DFT-r2SCAN predicts that monoclinic Dy3Si2O6Cl5 (C2/m, no. 12) has an E_f of -3.1 eV/atom. DFT-r2SCAN gives tetragonal CuMg2GaS4 (I-42m, no. 121) (remark: signs depend on the cell's orientation) an ionic contribution to the Pockels coefficient r63 of 0.90 pm/V and an ionic contribution to the Pockels coefficient r41 of 0.01 pm/V. DFT-r2SCAN gives tetragonal BeGeP2 (I-42d, no. 122) a LTC in the direction of easiest heat flow at 300 K from the phonon Boltzmann equation at the r2SCAN level of 69.99 W/mK. DFT-PBEsol predicts that SnSiO4 (Cmmm) has a bulk modulus K of 242 GPa. r2SCAN+rVV10 predicts that tetragonal Rb2TcBr5Cl (I4mm, no. 107) has an electron effective mass in the ab plane of 2.6 m_e and an effective electron mass in the c direction of 1.4 m_e. r2SCAN+U gives rhombohedral CrPoO2 (R-3m, no. 166) an E_f of -1.4 eV/atom. DFT-HSE06 gives a Zr substitutional on Si adjacent to a F substitutional on O in α-quartz SiO2 (P3221, no. 154) (remark: the host may rearrange around F_O(0)) an association energy for neutral pair from neutral constituents (energy released on pairing) of 0.61 eV. DFT-r2SCAN predicts that hexagonal Sr2Mg2GeSi (P-6m2, no. 187) has a magnitude of CQ(Ge) of 11.6 MHz, a highest-frequency Ge NQR line of 1.94 MHz, a main component Vzz of the EFG tensor at Si of 0.83 ×10²¹ V/m² and a ηQ(Si) of 0.00. DFT-r2SCAN predicts that monoclinic CuBSeS (Cc, no. 9) has a hole Fröhlich coupling constant of 0.18 and an electron Fröhlich coupling constant of 0.16. HSE03 predicts that rhombohedral La2NiTe (R-3m, no. 166) (keeping the La2PtTe lattice) has a calculated band gap Eg of 0.0 eV. DFT-HSE06 gives Cr on Si's site in amorphous Na2Si2O5 (mean over sites) (remark: this method failed its lab check; a learned potential made the glass; HSE06 spreads holes too much in silica; the carrier often lies away from the defect) a (+1/+2) thermodynamic transition level above the valence band edge of 0.09 eV and a (+1/+2) thermodynamic transition level below the conduction band edge of 5.13 eV. r2SCAN + SOC gives n-type conduction in tetragonal AgZn2AlS4 (I-42m, no. 121) an absolute Seebeck coefficient S(T = 600 K) at doping level N = 1e+18 cm⁻³ of -391 μV/K, an absolute Seebeck coefficient S(T = 600 K) at doping level N = 1e+19 cm⁻³ of -203 μV/K and an absolute Seebeck coefficient S(T = 600 K) at doping level N = 1e+20 cm⁻³ of -66 μV/K. DFT-r2SCAN predicts that orthorhombic Sr3Au3Zn8 (Immm, no. 71) has an absorption cross section per particle volume (C_abs/V) for a small sphere immersed in water, 400 to 700 nm of 20 μm²/μm³ and an absorption cross section per particle volume (C_abs/V) for a small sphere immersed in water, 700 to 1350 nm of 4.2 μm²/μm³. r2SCAN+rVV10 predicts that Pm-3m YPt3(110) on Ia-3 Sc2O3(110) has a smallest cross-interface atomic separation of 2.08 angstrom and an interface dipole potential of 1.81 eV. DFT-r2SCAN predicts that orthorhombic Pd3Ge2 (Cmcm, no. 63) has a mean Bader atomic volume of palladium of 16.8 Å³ and a mean Bader atomic volume of germanium of 14.3 Å³. DFT-r2SCAN predicts that trigonal TaMn3 (P3m1, no. 156) has a V/N of 14 Å³ per atom. r2SCAN+U gives a neutral O vacancy in NiPtO2 (R-3m) a total magnetic moment change ΔM upon vacancy formation of 0.17 μB. DFT-r2SCAN predicts that orthorhombic Sc3Pd2Al9 (Immm, no. 71) has an orbital-resolved DOS at EF for Sc 3d (eV⁻¹ per Sc atom) of 0.92, an orbital-resolved DOS at EF for Pd 4d (eV⁻¹ per Pd atom) of 0.25 and an orbital-resolved DOS at EF for Al 3p (eV⁻¹ per Al atom) of 0.17. r2SCAN with HSE06 band edges gives In on Cd's site in Cd2BeO3 (Cmc21) (remark: further charges may be stable) a (0/+1) thermodynamic transition level above the valence band edge of 2.12 eV and a (0/+1) thermodynamic transition level below the conduction band edge of 0.03 eV. SevenNet-0 (machine-learned potential) gives trigonal Hf2Co3Zn (P-3m1, no. 164) (remark: without LO-TO splitting) an ω_max(Γ) of 207 cm⁻¹. r2SCAN+rVV10 gives triclinic GeTeSe (P1, no. 1) (calculated at 300 K) a median group velocity of heat-carrying phonons along the direction of lowest thermal conductivity of 0.95 km/s and a median lifetime of heat-carrying phonons along the direction of lowest thermal conductivity of 21 ps. DFT-r2SCAN predicts that KAu8Ga14 (P-3m1) has a V/N of 20 Å³ per atom. r2SCAN with HSE06 band edges gives a Ti antisite on the In site in orthorhombic In2TiO5 (Pnma, no. 62) (on the 4c site with fractional coordinates (0.17, 0.25, 0.74)) (remark: further charges may be stable) an unpaired-electron count n_unp at a net charge of +1 of 0.00 and an unpaired-electron count n_unp at a net charge of 0 of 1. DFT-r2SCAN predicts that trigonal KRhZnH6 (P312, no. 149) has a mean Bader atomic volume of potassium of 22.2 Å³, a mean Bader atomic volume of rhodium of 18.1 Å³, a mean Bader atomic volume of zinc of 12.7 Å³ and a mean Bader atomic volume of hydrogen of 8.5 Å³. HSE06+D3 predicts that orthorhombic Bi2CuInO6 (Pbca, no. 61) has a V/N of 13 Å³ per atom. r2SCAN + SOC gives CaLaCuSe2S (Cmcm) an intrinsic Seebeck coefficient along the a axis at 900 K of -510 μV/K, an intrinsic Sbb(900 K) of -242 μV/K and a Seebeck coefficient along c at zero doping and T = 900 K of -451 μV/K. DFT-r2SCAN predicts that monoclinic Sr2PdInO6 (P21/c, no. 14) has an elastic tensor component C44 of 65.2 GPa, an elastic tensor component C55 of 57.4 GPa, an elastic tensor component C66 of 61.2 GPa, an elastic tensor component C15 of -2.7 GPa, an elastic tensor component C25 of 0.8 GPa and an elastic tensor component C35 of -0.2 GPa. r2SCAN+U gives inverse spinel CuFe2O4 (Imma) (at 600 K) a frequency at which the normalised accumulated lattice thermal conductivity reaches 50% of 73 cm⁻¹ and a frequency at which the normalised accumulated lattice thermal conductivity reaches 90% of 204 cm⁻¹. DFT-r2SCAN gives C on O's site next to interstitial Cu in monoclinic HfO2 (P21/c) (remark: C_O–Cu_i(+7) may not be converged; C_O–Cu_i(+5) may not be converged; a level of C_O–Cu_i may be missing) a (+5/+7) thermodynamic transition level above the valence band edge of 1.10 eV. r2SCAN+rVV10 predicts that monoclinic In3ZrCl7 (Cm, no. 8) has a me* at 13° from c of 1.5 m_e, an electron effective mass along [010] of 3.6 m_e and a me* at 13° from the (100) plane normal of 6.0 m_e. DFT-r2SCAN gives orthorhombic PdSb2 (Pnnm, no. 58) ([010] axis strained uniaxially by -2.4%) a unit-cell edge length a of 5.443 angstrom, a b-axis length of 6.423 angstrom, a unit-cell parameter c of 4.067 angstrom, a theoretical density of 8.175 g/cm^3, a mean nearest-neighbor separation of 2.636 angstrom and a minimum first-shell coordination distance d_min of Sb of 2.636 angstrom. When unstrained PdSb2 (pyrite, Pa-3) is measured, the density is 8.625 g/cm³ (298 K). r2SCAN+U and HSE06 gives Mg3Ni3PtO8 (R-3m) a frequency of the highest polar LO mode of 668 cm⁻¹.